Calculated properties

With r2SCAN+U+rVV10, we obtain for Li₂TlMnCl₆ in No. 2 an effective mass of electrons at an angle of 17° to the crystallographic b axis of 0.99 m_e, an effective electron mass at 18° to the [10−1] direction of 1.6 m_e and an effective electron mass at 13° to the [1−11] direction of 8.5 m_e. Calculations on Na₃Ho₂ScSe₆ in No. 12 with r2SCAN+rVV10 yield a conduction-band effective mass along b of 0.50 m_e, an electron mass 7° off the a-axis of 0.55 m_e and a conduction-band effective mass at 7° from the normal to the (001) plane of 0.86 m_e. With r2SCAN+rVV10, we obtain for Ag₂GeTe₂S in No. 36 a conduction-band effective mass along c of 0.076 m_e, a conduction-band effective mass along b of 0.15 m_e and an electron effective mass along a of 0.18 m_e. Calculations on Rb3Ba2RuO6 in C2/m with DFT-r2SCAN yield an electron effective mass along a of 2.8 m_e. With r2SCAN+rVV10, we obtain for C20H18N4 in P-1 a me* (4° from a*) of 2.2 m_e, an effective mass of electrons at an angle of 3° to the crystallographic b axis of 3.6 m_e and an electron effective mass at 4° from the c axis of 22 m_e. Calculations on C₁₀H₁₀Cl₂ in No. 4 with r2SCAN+rVV10 yield a conduction-band effective mass along b of 0.56 m_e and an effective electron mass at 6° to the [101] direction of 26 m_e. Calculations on RbPbAs in P63mc with r2SCAN+rVV10 yield a me* in the ab plane of 0.25 m_e and a conduction-band effective mass along c of 0.53 m_e. With DFT-r2SCAN, we obtain for NaAgCu₂Cl₄ in No. 121 a me* in the ab plane of 0.37 m_e and a conduction-band effective mass along c of 0.35 m_e. With r2SCAN+rVV10, we obtain for Cs₂PaPu₂Se₆ in No. 12 an electron effective mass along a of 13 m_e and a conduction-band effective mass along b of 19 m_e. Calculations on CeAcPa₂O₈ in No. 119 with DFT-r2SCAN yield a me* in the ab plane of 3.1 m_e and a conduction-band effective mass along c of 6.2 m_e. With r2SCAN+rVV10, we obtain for Y(OH)₂Cl in No. 11 an effective electron mass at 7° to the [101] direction of 0.85 m_e, a conduction-band effective mass along b of 0.97 m_e and an effective electron mass at 11° to the [10−1] direction of 2.0 m_e. Calculations on C5H18Cl3N5O3RuS in P21 with r2SCAN+rVV10 yield an effective electron mass at 24° to the [10−1] direction of 4.8 m_e and an effective electron mass at 5° to the [101] direction of 20 m_e. With r2SCAN+rVV10, we obtain for KMgAlBr₆ in No. 163 a me* in the ab plane of 0.52 m_e and a conduction-band effective mass along c of 0.60 m_e. Calculations on Sc2TiVO6 in R3 with r2SCAN+U yield a me* in the ab plane of 15 m_e and a conduction-band effective mass along c of 28 m_e. Calculations on Cs₂Sb in No. 62 with r2SCAN+rVV10 yield a conduction-band effective mass along b of 0.37 m_e, a conduction-band effective mass along c of 0.41 m_e and an electron effective mass along a of 0.84 m_e. With DFT-r2SCAN, we obtain for AgCuSc₂O₄ in No. 187 a me* in the ab plane of 2.1 m_e and a conduction-band effective mass along c of 0.51 m_e. Calculations on KGaAs₂O₇ in No. 2 with DFT-r2SCAN yield an electron effective mass m* along a direction tilted 16° from the reciprocal axis b* of 0.44 m_e, an effective electron mass at 11° to the [10−1] direction of 0.45 m_e and an effective electron mass at 13° to the [1−11] direction of 0.49 m_e. Calculations on La₂ZnSnO₆ in No. 148 with DFT-r2SCAN yield a me* in the ab plane of 0.65 m_e and a conduction-band effective mass along c of 0.43 m_e. Calculations on Bi₂MgHfO₆ in No. 146 with DFT-r2SCAN yield a me* in the ab plane of 0.71 m_e and a conduction-band effective mass along c of 0.56 m_e. With r2SCAN+rVV10, we obtain for Pb₂HgCl₄ in No. 12 a me* (19° from a*) of 0.17 m_e, an electron effective mass at 19° from the c axis of 0.52 m_e and a conduction-band effective mass along b of 0.56 m_e. With DFT-r2SCAN, we obtain for ScSnF5 in C2/c an electron effective mass at 3° from the c axis of 0.56 m_e, a conduction-band effective mass along b of 1.4 m_e and a me* (3° from a*) of 2.8 m_e. With DFT-r2SCAN, we obtain for BaLaF5 in P4/mmm a me* in the ab plane of 8.2 m_e. With DFT-r2SCAN, we obtain for ordered Sr₀.₅Ca₀.₅TcO₄ in No. 82 a me* in the ab plane of 2.2 m_e and a conduction-band effective mass along c of 24 m_e. With r2SCAN+rVV10, we obtain for C14H12MnN2O6 in P21/c a conduction-band effective mass along b of 6.3 m_e, an electron effective mass at 6° from the c axis of 9.7 m_e and a me* (6° from a*) of 40 m_e. With DFT-r2SCAN, we obtain for CsGaHP3O10 in P2/c an effective electron mass at 6° to the [10−1] direction of 0.50 m_e, a conduction-band effective mass along b of 0.51 m_e and a me* (21° from a*) of 0.57 m_e. Calculations on CsSrPSe₄ in No. 11 with r2SCAN+rVV10 yield a conduction-band effective mass along b of 0.47 m_e, a conduction-band effective mass at 4° from the normal to the (001) plane of 0.71 m_e and an electron mass 4° off the a-axis of 1.1 m_e. With DFT-r2SCAN, we obtain for Sc4N2Se3 in C2/m a conduction-band effective mass along b of 0.49 m_e, an electron mass 15° off the a-axis of 1.5 m_e and a conduction-band effective mass at 15° from the normal to the (001) plane of 5.5 m_e. Calculations on Cs₂PuI₅Cl in No. 107 with r2SCAN+rVV10 yield a me* in the ab plane of 6.1 m_e and a conduction-band effective mass along c of 20 m_e. With r2SCAN+rVV10, we obtain for Tl₃DyTm₂Se₆ in No. 12 an electron effective mass perpendicular to the ab plane of 0.73 m_e, a conduction-band effective mass along b of 0.90 m_e and an electron effective mass along a of 0.91 m_e. Calculations on LuBi₃O₆ in No. 148 with DFT-r2SCAN yield a me* in the ab plane of 0.93 m_e and a conduction-band effective mass along c of 2.4 m_e. Calculations on Li3MnCl6 in P21/c with r2SCAN+U yield a conduction-band effective mass along b of 8.3 m_e and an electron mass 11° off the a-axis of 39 m_e. Calculations on KVO₂(IO₃)₂ in No. 14 with DFT-r2SCAN yield a conduction-band effective mass along b of 1.9 m_e and an electron effective mass at 4° from the c axis of 14 m_e.